Simulation summary

DFT (r2SCAN) predicts that AuMn₂Zr₆ (Immm, no. 71) has a maximum ρλ over the transport axes of 34.1 ×10⁻¹⁶ Ω m² and a transport spin polarisation of 27 %. hybrid DFT (HSE06) predicts that a carbon-for-tantalum substitution (CTa) in amorphous Ta₂O₅ (site-to-site average) (remark: this method failed its lab check; a learned potential made the glass; only 1 of 6 sites gave a value) has an effective correlation energy U for charge state -2 of -1.26 eV. r2SCAN with HSE06 band edges predicts that a neodymium-for-strontium substitution (NdSr) in Ga₂Sr₃P₄ (C2/c, no. 15) (on the 4e position, fractional coordinates 0, 0.1, 0.25) (remark: further charges may be stable) has a number of unpaired electrons outside 4f shells in charge state +1 of 0.00 and a number of unpaired electrons outside 4f shells in charge state 0 of 1. DFT (r2SCAN) gives Pd12In3Al (P4/mmm) an average interband contribution to Im(ε) in the 800–2500 nm range of 25. DFT (r2SCAN) predicts that a neutral aluminum antisite on the phosphorus site (AlP) (site 3 of 4) in AlIn₅P₆ (Pmm2, no. 25) (24-atom supercell) has a mean radial shift ⟨Δr⟩ of the defect's first neighbours (negative if inward) of 0.093 angstrom and a maximum atomic displacement in the host lattice of 0.125 angstrom. HSE06 + spin-orbit coupling predicts that p-type transport in zinc gallium selenide (P4̄2m, no. 111) has a thermopower at 600 K for a doping level of 1e+18 cm⁻³ of 657 μV K⁻¹, a thermopower at 600 K for a doping level of 1e+19 cm⁻³ of 460 μV K⁻¹, a thermopower at 600 K for a doping level of 1e+20 cm⁻³ of 271 μV K⁻¹ and a thermopower at 600 K for a doping level of 1e+21 cm⁻³ of 121 μV K⁻¹. DFT (r2SCAN) gives Li₃NaGeO₄ (I4₁/a, no. 88) a u_rms,∥c(O, 298 K) of 0.092 angstrom and a r.m.s. amplitude of thermal vibration of O transverse to the c-axis at T = 298 K of 0.099 angstrom. DFT (r2SCAN) gives a dilute solid solution of arsenic in ScSbSe (P4/nmm, no. 129) (remark: it replaces Se; with a chemical potential of -1.79 eV for the replaced atom) a solution energy relative to the elemental solute of -1.13 eV. r2SCAN, against HSE06's band edges predicts that an interstitial gallium atom (Gaᵢ) in SnZnCu₂Se₂S₂ (Fmm2, no. 42) has a donor transition level below the conduction band minimum of 0.01 eV, a defect acceptor level above the valence band edge of 0.82 eV and an ionisation energy of the defect's deepest level with respect to the closer band edge of 0.18 eV. r2SCAN+rVV10 with HSE06 band edges gives a bromine-for-selenium substitution (BrSe) in tin selenohypodiphosphate (P2₁/c, no. 14) (Wyckoff position 4e (0.1, 0.19, 0.94), at the chemical potential limit most favorable to the defect) a formation energy at the VBM for charge state +1 of 0.18 eV, a formation energy at the VBM for charge state 0 of 1.47 eV and a formation energy at the VBM for charge state -1 of 2.12 eV. r2SCAN+rVV10 gives a cubic ThP (100)/tetragonal ZnGeAs₂ (100) stack (remark: this method failed a lab check: work of separation) a W_sep of 1.57 J/m². DD-RSH-CAM predicts that a tellurium antisite on the zinc site (TeZn) in zinc-blende ZnTe has a full width at half maximum of the emission band at room temperature for hole capture at charge -1 of 0.41 eV. optB88-vdW predicts that a bismuth-for-tellurium substitution (BiTe) in InGeTe₃ (P3̄1m, no. 162) (doped with 16.7% bismuth) has a calculated energy of the lowest unoccupied state relative to the highest occupied state of 0.000 eV. DFT (r2SCAN) predicts that antiperovskite CuCo₃N has a 3d orbital population per Co atom (occupied states) of 7.7, a normalized first moment of the occupied Co 3d projected density of states about E_F of -2.82 eV, a 3d orbital population per Cu atom (occupied states) of 9.8, a normalized first moment of the occupied Cu 3d projected density of states about E_F of -2.89 eV, a 2p orbital population per N atom (occupied states) of 4.4 and a normalized first moment of the occupied N 2p projected density of states about E_F of -7.29 eV. r2SCAN+rVV10 predicts that KGdS2 (R-3m) has an average on-site harmonic force constant for potassium of 41 N/m, an average on-site harmonic force constant for gadolinium of 136 N/m and an average on-site harmonic force constant for sulfur of 93 N/m. DFT (r2SCAN) gives Pd₄Ca₂GeSi (P3̄m1, no. 164) an ε_2^inter(3 eV) of 5.5 and an ε_2^inter(5 eV) of 5.7.